Calculated properties

Er2Mg2Ru (I4/mmm, #139)
functional: r2SCAN
volumetric mass density: 6.97 g/cm3
ΔE vs. competing phases: -5 meV atom⁻¹
total density of states (TDOS) at E_F: 0.46 per eV per atom

Ag2S2O7 (P-1)
functional: r2SCAN with spin–orbit coupling
valence-band spin splitting: 0.00 meV
valence-band spin-splitting strength α_v: 0.00 eV Å
conduction-band spin splitting: 0.00 meV
conduction-band spin-splitting coefficient α: 0.00 eV Å

L21 HfPd2Sn, (110) slab, d_slab = 11.5 Å
functional: HSE06
vacuum work function: 4.30 eV

Ru5RhAl6 (Cmmm, #65)
functional: r2SCAN
mean atomic volume: 13.2 Å3/atom